GGA-PBE gives In5GaN6 in Cm a unit cell volume of 367.0 Å³, a number of atoms in the cell of 24 and a volume per atom of 15.29 Å³.

mBEEF gives LaZrB4 in P6/mmm a unit cell volume (6 atoms) of 70.39 Å³.

MACE-MPA-0 (a learned potential that was trained on PBE), at its own relaxed structure and not DFT's gives TiMn2 in P63/mmc a conventional cell volume (Z = 4) of 152.2 Å³.

GGA-PBEsol gives ordered Cs0.5Na2Li0.5Bi in P3m1 a unit cell volume (8 atoms) of 276.0 Å³.

GGA-PBEsol gives hexagonal YH3O3 in P63/m a volume of the unit cell of 117.2 Å³ and a number of atoms in the cell of 14.

SevenNet-l3i5 (machine-learned potential) predicts that ordered Li0.5Na0.5NbS3 in Pmm2 has a unit cell volume of 272.8 Å³, a number of atoms in the cell of 10 and a volume per atom of 27.28 Å³.

GGA-PBEsol gives C15 Pt2La a unit cell volume (24 atoms) of 465.3 Å³ and a volume per atom of 19.39 Å³.

GGA-PBE predicts that nickel(II) sulfide in Fm-3m has a cell volume V (8 atoms) of 106.3 Å³ and a volume per atom of 13.29 Å³.

r2SCAN meta-GGA predicts that germanium ditelluride in P42/mnm has a conventional cell volume (6 atoms) of 184.3 Å³.

r2SCAN meta-GGA gives TaNi2Pt in Pmn21 a cell volume (8 atoms) of 106.0 Å³.

GGA-PBEsol gives CaCd in R-3m a conventional cell volume (hexagonal axes) of 179.5 Å³ and a number of formula units Z of 3.

SevenNet-l3i5+D3(BJ) (machine-learned potential) gives Ca2TiSiO6 in P4/mmm a volume of the unit cell of 104.2 Å³ and a number of atoms in the cell of 10.

r2SCAN+SOC predicts that SrYPb4 in I-4m2 has a unit cell volume of 397.9 Å³ and a number of atoms in the cell of 12.

HSEsol predicts that Ag2ZrSiO5 in Pnma has a unit cell volume (Z = 4) of 447.5 Å³ and a volume per atom of 12.43 Å³.

r2SCAN+rVV10 predicts that Ag2Bi2O3 in P2 has a volume of the unit cell of 1232 Å³, a number of formula units Z of 10 and a volume per atom of 17.60 Å³.

GGA-PBEsol gives Lu4Os in I4/mmm a unit cell volume of 240.0 Å³ and a number of formula units Z of 2.

PET-OMat-S (machine-learned potential) gives Ti4CoSe8 in C2/m a cell volume of 521.2 Å³, a number of formula units Z of 2 and a volume per atom of 20.05 Å³.

r2SCAN meta-GGA gives SnF3 in Fm-3m a unit cell volume of 659.2 Å³ and a number of atoms in the cell of 32.

r2SCAN+rVV10 gives Pd5Au7 in C2/m a conventional cell volume of 387.6 Å³ and a number of atoms in the cell of 24.

vdW-DF3-opt2 predicts that CsSCN in Pnma has a volume of the conventional unit cell of 404.3 Å³ and a number of formula units Z of 4.

r2SCAN meta-GGA predicts that Ag2Ga in P-62m has a conventional cell volume of 150.9 Å³ and a number of atoms in the cell of 9.

r2SCAN meta-GGA predicts that ordered Ta2V3Ge0.5Si0.5 in P-3m1 has a unit cell volume of 177.3 Å³ and a number of atoms in the cell of 12.

HSE03 gives TiRu5 in Cmmm a volume of the conventional unit cell (Z = 2) of 165.7 Å³ and a volume per atom of 13.81 Å³.

GGA-PBEsol predicts that Pd3Al in R-3m has a unit cell volume (hexagonal axes) of 171.1 Å³ and a number of formula units Z of 3.